Computed values

VMn4CoGa2 in R3m by r2SCAN meta-GGA -> unit-cell volume (hexagonal axes) 323.0 Å³, number of formula units Z 3, volume per atom 13.46 Å³
orthorhombic As1 B4 N3 in Imm2, No. 44 by GFN1-xTB (tight binding) (remark: doubtful: it relaxed to a cell whose proportions differ from the given one's by over 8%) -> cell volume (16 atoms) 164.9 Å³
tetragonal Cu6 N1 Zn2 in P4/mmm, No. 123 by r2SCAN meta-GGA -> volume of the unit cell 106.9 Å³, number of atoms in the cell 9, volume per atom 11.88 Å³
PrPd2O4 in I41/a by r2SCAN meta-GGA -> unit-cell volume (28 atoms) 356.7 Å³
trigonal Al2 Hf2 Ni3 Pd1 in P3m1, No. 156 by PET-OMat-S (machine-learned potential) -> unit cell volume (8 atoms) 120.8 Å³
tetragonal Mg5 Pd1 Rh4 in P4/mmm, No. 123 by PET-OMAD-S (machine-learned potential) -> unit cell volume 147.9 Å³, number of atoms in the cell 10
rhombohedral Mg6 Se7 Te7 Tl1 Zn7 in R3, No. 146 by r2SCAN meta-GGA -> volume of the unit cell (hexagonal axes, Z = 6) 4738 Å³
tetragonal C16 Ca1 La3 Y4 in I4mm, No. 107 by PET-OMAD-S (machine-learned potential) -> cell volume V (Z = 2) 714.5 Å³
hexagonal As1 Be1 Na1 in P63/mmc, No. 194 by BEEF-vdW -> unit-cell volume (Z = 2) 114.9 Å³
InCuO in Cmme by GGA-PBE (remark: doubtful: it relaxed to a cell whose proportions differ from the given one's by over 8%) -> unit cell volume (Z = 4) 228.8 Å³, volume per atom 19.06 Å³
MgZn4Se5 in P3m1 by r2SCAN meta-GGA -> unit cell volume 468.6 Å³, number of formula units Z 2
trigonal As3 In4 N1 in P3m1, No. 156 by PET-OMat-S (machine-learned potential) -> unit cell volume (Z = 1) 208.3 Å³
hexagonal Ag1 As1 Ca2 Se1 in P-6m2, No. 187 by r2SCAN meta-GGA -> unit cell volume (5 atoms) 123.1 Å³
hexagonal Pd1 Sb1 Sr1 in P-6m2, No. 187 by r²SCAN+rVV10 -> unit cell volume 80.31 Å³, number of atoms in the cell 3
monoclinic ordered Bi2S0.5Se2.5 in C2/m, No. 12 by r2SCAN meta-GGA -> conventional cell volume 613.8 Å³, number of atoms in the cell 20, volume per atom 30.69 Å³
tetragonal Mo4 Nb3 Ru1 in P4/mmm, No. 123 by HSE06 hybrid DFT -> volume of the conventional unit cell 127.9 Å³, number of formula units Z 1